Simulation summary

- ScLuRb₂S₄ in P-3m1, No. 164: r²SCAN+rVV10 specific isochoric heat capacity cv at T = 298 K 0.359 J g⁻¹ K⁻¹
- K₂MoO₉P₂ in C2/c, No. 15: r²SCAN specific isochoric heat capacity cv at T = 298 K 0.634 J g⁻¹ K⁻¹
- Ti3Pt4Bi2Sb2 in I-42m: r²SCAN specific isochoric heat capacity cv at T = 298 K 0.164 J g⁻¹ K⁻¹
- BiSbS₃ in Pnma, No. 62: r²SCAN+rVV10 specific isochoric heat capacity cv at T = 298 K 0.275 J g⁻¹ K⁻¹